Simulation summary

| crystal | space group | functional | result |
|---|---|---|---|
| SnIn4BiSe8 | R3m, #160 | r²SCAN+rVV10 | field gradient Vzz (Bi) -6.88 ×10²¹ V/m²; field gradient's asymmetry (Bi) 0.00; quadrupole coupling size (Bi) 70.2 MHz; highest NQR line (Bi) 11.7 MHz; field gradient Vzz (Sn) -1.38 ×10²¹ V/m²; field gradient's asymmetry (Sn) 0.00 |
| Sn4Rb3Br12 | Im-3, #204 | r²SCAN+rVV10 | field gradient Vzz (Br) 30.3 ×10²¹ V/m²; field gradient's asymmetry (Br) 0.11; quadrupole coupling size (Br) 226 MHz; highest NQR line (Br) 113 MHz |
| TlIF | P21/c, #14 | r²SCAN+rVV10 | field gradient Vzz (F) 4.16 ×10²¹ V/m²; field gradient's asymmetry (F) 0.40 |
| CdNaFrS2 | I-4m2, #119 | r²SCAN+rVV10 | field gradient Vzz (Fr) 2.07 ×10²¹ V/m²; field gradient's asymmetry (Fr) 0.00; field gradient Vzz (Na) 0.127 ×10²¹ V/m²; field gradient's asymmetry (Na) 0.00; quadrupole coupling size (Na) 0.320 MHz; highest NQR line (Na) 0.160 MHz |
| Fr2ThBr6 | Fm-3m | r²SCAN+rVV10 | field gradient Vzz (Fr) 0.00 ×10²¹ V/m²; field gradient Vzz (Th) 0.00 ×10²¹ V/m²; field gradient Vzz (Br) 2.60 ×10²¹ V/m²; field gradient's asymmetry (Br) 0.00; quadrupole coupling size (Br) 19.4 MHz; highest NQR line (Br) 9.72 MHz |
| AlZn2Au2MgSc2 | P-4m2, #115 | r²SCAN | field gradient Vzz (Mg) -0.12 ×10²¹ V/m²; field gradient's asymmetry (Mg) 0.00; quadrupole coupling size (Mg) 0.588 MHz; highest NQR line (Mg) 0.176 MHz; field gradient Vzz (Zn) 0.04 ×10²¹ V/m² |
| RbLiBe2Cl6 | R-3 | r²SCAN+rVV10 | field gradient Vzz (Cl) 9.14 ×10²¹ V/m²; field gradient's asymmetry (Cl) 0.50; quadrupole coupling size (Cl) 18.1 MHz; highest NQR line (Cl) 9.40 MHz |
| AlCuLaSi2 | I-4m2, #119 | r²SCAN | field gradient Vzz (Si) 3.59 ×10²¹ V/m²; field gradient's asymmetry (Si) 0.07 |